We ran r2SCAN on SrZnAsO (space group P-3m1, trigonal) and found that its magnitude of the Zn quadrupole coupling constant is 9.02 MHz, its Zn NQR frequency ν_NQR (highest line) is 2.71 MHz, its EFG tensor eigenvalue Vzz for As is 21.8 ×10²¹ V/m², its ηQ(As) is 0.00, its magnitude of the As quadrupole coupling constant is 164 MHz and its As NQR frequency ν_NQR (highest line) is 81.9 MHz. When Pd2AgSe (space group Cmcm, orthorhombic) is calculated with r2SCAN (remark: metallic, and in good metals electrons carry most of the heat), the B/G ratio is 5.91, the P-wave velocity VP is 3.93 km/s, the transverse speed of sound is 1.46 km/s, the average elastic wave velocity vm is 1.66 km/s, the Debye temperature is 191 K and the minimum lattice thermal conductivity is 0.57 W m⁻¹ K⁻¹. When Zr2S2SeTe (space group P3m1) is calculated with r2SCAN+D3(BJ), the unit-cell edge length a is 3.764 angstrom, the unit-cell parameter c is 12.39 angstrom, the crystallographic density Dx is 4.948 g/cc, the mean nearest-neighbour (NN) spacing is 2.660 angstrom, the shortest Zr–neighbor distance in the first coordination shell is 2.584 angstrom and the maximum distance from Zr to its first-shell neighbors is 2.894 angstrom. We ran HSE12 on In2Al2N3As (space group Cmm2, orthorhombic) (under 4.5 GPa) and found that its V/N is 14.7 A^3/atom.